PBEsol gives intermetallic Ca$_{3}$Pd$_{2}$Ga$_{2}$ in No. 57 an Eliashberg coupling constant λ of 0.26, a Σλ_ν/λ for the three lowest phonon branches (ν = 1–3) of 9 %, a T$_{c}$ of 0.00 K, a T$_{c}$ (anisotropic) of 0.00 K, a γ (with electron-phonon mass enhancement) of 9.2 mJ/(K² mol of formula units) and an electronic density of states N(E$_{F}$) for both spin directions of 0.44 per eV per atom.
r²SCAN predicts that LaRuSi in P4/nmm has an Eliashberg coupling constant λ of 0.51, a Σλ_ν/λ for the three lowest phonon branches (ν = 1–3) of 42 %, a T$_{c}$ of 0.93 K, a T$_{c}$ (anisotropic) of 1.0 K, a T$_{c}$^McMillan of 1.1 K and a Tc (Allen-Dynes) of 1.2 K.
PBEsol + spin-orbit coupling predicts that nickel hafnium antimonide (Ni$_{2}$HfSb) in No. 194 has an Eliashberg coupling constant λ of 0.42, a Σλ_ν/λ for the three lowest phonon branches (ν = 1–3) of 27 %, a T$_{c}$ of 0.36 K, a T$_{c}$ (anisotropic) of 0.48 K, a T$_{c}$^McMillan of 0.41 K and a Tc (Allen-Dynes) of 0.41 K.
r²SCAN gives La4RuRh2 in C2/m an Eliashberg coupling constant λ of 0.40, a Σλ_ν/λ for the three lowest phonon branches (ν = 1–3) of 29 %, a T$_{c}$ of 0.17 K, a T$_{c}$ (anisotropic) of 0.16 K, a T$_{c}$^McMillan of 0.19 K and a Tc (Allen-Dynes) of 0.20 K.
r²SCAN predicts that praseodymium nickel germanide (PrNiGe$_{2}$) in No. 63 has an Eliashberg coupling constant λ of 0.40, a Σλ_ν/λ for the three lowest phonon branches (ν = 1–3) of 17 %, a superconducting transition temperature neglecting 4f magnetic moments of 0.28 K, a superconducting transition temperature from an anisotropic calculation without 4f moments of 0.39 K, a McMillan superconducting critical temperature in the absence of 4f moments of 0.32 K and a T$_{c}$ (Allen-Dynes, no 4f moments) of 0.33 K.
PBEsol + spin-orbit coupling predicts that tungsten cobalt phosphide (WCoP$_{2}$) in No. 194 has an Eliashberg coupling constant λ of 0.45, a Σλ_ν/λ for the three lowest phonon branches (ν = 1–3) of 37 %, a T$_{c}$ of 0.84 K, a T$_{c}$ (anisotropic) of 1.0 K, a T$_{c}$^McMillan of 0.99 K and a Tc (Allen-Dynes) of 1.0 K.
r²SCAN predicts that CoPtO2 in R-3m has an Eliashberg coupling constant λ of 0.07, a Σλ_ν/λ for the three lowest phonon branches (ν = 1–3) of 97 %, a T$_{c}$ of 0.00 K, a T$_{c}$ (anisotropic) of 0.00 K, a γ (with electron-phonon mass enhancement) of 0.83 mJ/(K² mol of formula units) and an electronic density of states N(E$_{F}$) for both spin directions of 0.08 per eV per atom.